Calculated properties

1. Sn2P2S6 (space group P21/c): r²SCAN total (electronic + ionic) dielectric constant 32.3; vs lab value: Sn2P2S6 (ferroelectric, Pc): static permittivity = 300 (single crystal, along x-axis, 298 K, eps11, at 1 kHz, brown crystal)
2. tetragonal BaFeLaNbO₆ (space group I4̄): r²SCAN+U shifted to the HSE06 gap calculated absorption edge offset above Eg 0.27 eV, direct absorption onset at α = 10 μm⁻¹ 3.93 eV, linear absorption coefficient (direct transitions, 589 nm) 0.00 per μm, ideal PCE at 0.5 μm absorber thickness (direct transitions only) 7.7 %
3. monoclinic Cl₂Se₂ (space group P2₁/c): r²SCAN+rVV10 heat of formation -0.29 eV/atom
4. cubic AuRb (100) (space group Pm3̄m), half a plane of Au termination above Rb: r²SCAN surface energy γ 0.34 J/m2
5. orthorhombic Co₆F₁₁O (space group Amm2): HSE06 calculated E_gap 2.16 eV
6. SrAg2O2 (space group P-3m1): SCAN average volume per atom 15.8 Å3/atom
7. RhCu3 (space group Cmmm): r²SCAN resistivity ρ at 300 K 8.5 μΩ cm
8. tetragonal Ag₂KS₄Sb (space group I4̄2m), mobile holes (h⁺): r²SCAN with spin–orbit coupling (remark: The undoped crystal's own electrons and holes change the coefficient by 10 μV/K or more up to 10¹⁹ per cm³ at 900 K, and the second set's often at heavier doping and lower temperature too. Those values hang on the gap, and on giving electrons and holes the same relaxation time. r2SCAN usually makes a gap too narrow. HSE06 gives these bands a gap of 1.28 eV) thermoelectric power at 600 K and a carrier density of 1e+18 cm⁻³ 516 uV/K, thermoelectric power at 600 K and a carrier density of 1e+19 cm⁻³ 329 uV/K, thermoelectric power at 600 K and a carrier density of 1e+20 cm⁻³ 155 uV/K, thermoelectric power at 600 K and a carrier density of 1e+21 cm⁻³ 86 uV/K
9. tetragonal Ga₂PoS₄ (space group I4/m): HSE06 calculated smallest direct band-gap energy Eg,dir 2.88 eV, calculated band gap in the presence of spin-orbit coupling 2.71 eV, calculated Eg^dir (with SOC) 3.07 eV
10. monoclinic O₁₂Sc₂Se₃ (space group P2₁/c): r²SCAN elastic tensor component C11 67.6 GPa, elastic tensor component C12 36.5 GPa, elastic tensor component C13 3.9 GPa, elastic tensor component C22 94.8 GPa, elastic tensor component C23 16.0 GPa, elastic tensor component C33 61.7 GPa
11. MgHf2ZrN (space group P4/mmm): r²SCAN DOS(EF) 0.57 per eV per atom
12. orthorhombic MgO₄ZnZr (space group Imma): r²SCAN n(Zn 3d) per atom summed over filled states 10, occupied Zn 3d band centre relative to the VBM -4.11 eV, n(Zr 4d) per atom summed over filled states 1.8, occupied Zr 4d band centre relative to the VBM -3.12 eV, n(O 2p) per atom summed over filled states 5.2, occupied O 2p band centre relative to the VBM -2.02 eV